TiNb2Pt (Ama2, No. 40) by DFT (r2SCAN) → energy above hull 0.0 meV/atom, cohesive energy 6.39 eV/atom, states at Fermi level 0.59 per eV per atom, unenhanced Sommerfeld coefficient 5.52 mJ/(mol K²), density 10.6 g/cm³, formation energy with spin-orbit coupling -0.588 eV/atom
CsAlSi (P4/nmm, No. 129) by r2SCAN+rVV10 → energy above hull 0.0 meV/atom, cohesive energy 3.26 eV/atom, states at Fermi level 0.17 per eV per atom, unenhanced Sommerfeld coefficient 1.20 mJ/(mol K²), density 3.72 g/cm³